At the r2SCAN with spin-orbit coupling level, double perovskite BiCs2F6Na shows a spin splitting at the valence edge in r2SCAN of 0.000 meV, a Rashba coefficient of the valence edge in r2SCAN of 0.00 eV Å, a spin splitting at the conduction edge in r2SCAN of 0.000 meV, a Rashba coefficient of the conduction edge in r2SCAN of 0.00 eV Å and a valley splitting of the valence edge in r2SCAN of 0.000 meV. At the r2SCAN with spin-orbit coupling level, cubic Cl6Cs2Po (space group Fm-3m) shows a spin splitting at the valence edge in r2SCAN of 0.000 meV, a Rashba coefficient of the valence edge in r2SCAN of 0.00 eV Å, a spin splitting at the conduction edge in r2SCAN of 0.000 meV, a Rashba coefficient of the conduction edge in r2SCAN of 0.00 eV Å and a valley splitting of the valence edge in r2SCAN of 0.000 meV. At the r2SCAN with spin-orbit coupling level, trigonal HfO6Te2 (space group P3) shows a spin splitting at the valence edge in r2SCAN of 0.000 meV, a Rashba coefficient of the valence edge in r2SCAN of 0.01 eV Å, a spin splitting at the conduction edge in r2SCAN of 3 meV, a Rashba coefficient of the conduction edge in r2SCAN of 0.15 eV Å and a share of the conduction edge's spins on one axis in r2SCAN of 54 %. According to r2SCAN with spin-orbit coupling, tetragonal sodium bismuth disulfide (space group P4/nmm) has a spin splitting at the valence edge in r2SCAN of 0.000 meV, a Rashba coefficient of the valence edge in r2SCAN of 0.00 eV Å, a spin splitting at the conduction edge in r2SCAN of 0.000 meV, a Rashba coefficient of the conduction edge in r2SCAN of 0.00 eV Å and a valley splitting of the valence edge in r2SCAN of 0.000 meV.